First-principles data

When KLiPO3F·H2O [P2_1/c] (temperature: 300 K) is calculated with r2SCAN, the cubic-to-harmonic force ratio in percent at classical thermal displacements is 17. When CuAuIn2Te4 [I-42m] (at 300 K) is calculated with r2SCAN+rVV10, the cubic-to-harmonic force ratio in percent at classical thermal displacements is 23, the percent of heat-carrying phonon scattering due to four-phonon processes is 36 and the Wigner coherence term as a percentage of total κL is 12. When CrNaSe2 [R-3m] (temperature: 600 K) is calculated with r2SCAN, the cubic-to-harmonic force ratio in percent at classical thermal displacements is 26, the percent of heat-carrying phonon scattering due to four-phonon processes is 25 and the Wigner coherence term as a percentage of total κL is 6. We ran r2SCAN on SrB5O7F3 [Cmc2_1] (temperature: 600 K) and found that its cubic-to-harmonic force ratio in percent at classical thermal displacements is 16. We ran r2SCAN on SnMnCo2 [Fm-3m] (temperature: 600 K) and found that its cubic-to-harmonic force ratio in percent at classical thermal displacements is 22, its percent of heat-carrying phonon scattering due to four-phonon processes is 16 and its Wigner coherence term as a percentage of total κL is 3. We ran r2SCAN on V3S4 [C2/m] (temperature: 600 K) and found that its cubic-to-harmonic force ratio in percent at classical thermal displacements is 23, its percent of heat-carrying phonon scattering due to four-phonon processes is 8 and its Wigner coherence term as a percentage of total κL is 3. When norrishite (Mn2LiKSi4O12) (temperature: 300 K) is calculated with r2SCAN+U, the cubic-to-harmonic force ratio in percent at classical thermal displacements is 14, the percent of heat-carrying phonon scattering due to four-phonon processes is 23 and the Wigner coherence term as a percentage of total κL is 14. We ran r2SCAN+rVV10 on BeCdTe2 [I-42d] (temperature: 300 K) and found that its cubic-to-harmonic force ratio in percent at classical thermal displacements is 20, its percent of heat-carrying phonon scattering due to four-phonon processes is 13 and its Wigner coherence term as a percentage of total κL is 1. When wurtzite InP [P63mc] (at 300 K) is calculated with r2SCAN+rVV10, the cubic-to-harmonic force ratio in percent at classical thermal displacements is 17, the percent of heat-carrying phonon scattering due to four-phonon processes is 33 and the Wigner coherence term as a percentage of total κL is 0.00. We ran r2SCAN on TiRhCa2O6 [P2_1/c] (temperature: 300 K) and found that its cubic-to-harmonic force ratio in percent at classical thermal displacements is 16, its percent of heat-carrying phonon scattering due to four-phonon processes is 7 and its Wigner coherence term as a percentage of total κL is 10. We ran r2SCAN on ordered Ga0.75Al0.25N [Cm] (temperature: 600 K) and found that its cubic-to-harmonic force ratio in percent at classical thermal displacements is 19, its percent of heat-carrying phonon scattering due to four-phonon processes is 7 and its Wigner coherence term as a percentage of total κL is 0.00. When NaBO2 [R-3c] (temperature: 300 K) is calculated with r2SCAN, the cubic-to-harmonic force ratio in percent at classical thermal displacements is 14 and the Wigner coherence term as a percentage of total κL is 37. We ran r2SCAN on Al3Sr3N5 [P-1] (temperature: 600 K) and found that its cubic-to-harmonic force ratio in percent at classical thermal displacements is 20, its percent of heat-carrying phonon scattering due to four-phonon processes is 10 and its Wigner coherence term as a percentage of total κL is 21. When Ru3Zr2Sb2 [R3m] (temperature: 300 K) is calculated with r2SCAN, the cubic-to-harmonic force ratio in percent at classical thermal displacements is 12, the percent of heat-carrying phonon scattering due to four-phonon processes is 5 and the Wigner coherence term as a percentage of total κL is 1. We ran r2SCAN on A-site-ordered perovskite Ti4Cu3CaO12 (temperature: 600 K) and found that its cubic-to-harmonic force ratio in percent at classical thermal displacements is 21. We ran r2SCAN+U on SnMnTeO6 [P-31c] (temperature: 600 K) and found that its cubic-to-harmonic force ratio in percent at classical thermal displacements is 18, its percent of heat-carrying phonon scattering due to four-phonon processes is 10 and its Wigner coherence term as a percentage of total κL is 9. We ran r2SCAN+rVV10 on Pt2CsSe3 [R-3m] (temperature: 300 K) and found that its cubic-to-harmonic force ratio in percent at classical thermal displacements is 17, its percent of heat-carrying phonon scattering due to four-phonon processes is 11 and its Wigner coherence term as a percentage of total κL is 4. We ran r2SCAN on Y3ONTe2 [Pnma] (temperature: 600 K) and found that its cubic-to-harmonic force ratio in percent at classical thermal displacements is 22, its percent of heat-carrying phonon scattering due to four-phonon processes is 12 and its Wigner coherence term as a percentage of total κL is 17. When Pd2In2O7 [Fd-3m] (at 600 K) is calculated with r2SCAN, the cubic-to-harmonic force ratio in percent at classical thermal displacements is 17, the percent of heat-carrying phonon scattering due to four-phonon processes is 13 and the Wigner coherence term as a percentage of total κL is 12. We ran r2SCAN on TeO3 [Pnna] (temperature: 600 K) and found that its cubic-to-harmonic force ratio in percent at classical thermal displacements is 18, its percent of heat-carrying phonon scattering due to four-phonon processes is 12 and its Wigner coherence term as a percentage of total κL is 4. When V4CoCuO12 [P1] (temperature: 300 K) is calculated with r2SCAN+U, the cubic-to-harmonic force ratio in percent at classical thermal displacements is 16, the percent of heat-carrying phonon scattering due to four-phonon processes is 22 and the Wigner coherence term as a percentage of total κL is 27. When Cr4AlCuSe8 [F-43m] (temperature: 300 K) is calculated with r2SCAN, the cubic-to-harmonic force ratio in percent at classical thermal displacements is 17, the percent of heat-carrying phonon scattering due to four-phonon processes is 5 and the Wigner coherence term as a percentage of total κL is 2. We ran r2SCAN on orthorhombic AlDyO3 (temperature: 300 K) and found that its cubic-to-harmonic force ratio in percent at classical thermal displacements is 12, its percent of heat-carrying phonon scattering due to four-phonon processes is 5 and its Wigner coherence term as a percentage of total κL is 5. When Zn7Ba2F18 [P-1] (temperature: 300 K) is calculated with r2SCAN, the cubic-to-harmonic force ratio in percent at classical thermal displacements is 23, the percent of heat-carrying phonon scattering due to four-phonon processes is 7 and the Wigner coherence term as a percentage of total κL is 32.